Within r2SCAN, against HSE06's band edges, Li on Zn's site in CdZn3Se4 (P-43m) is found to have a depth of the deepest CTL from the closest band edge of 0.15 eV and a depth of the impurity acceptor level above the top of the valence band of 0.15 eV.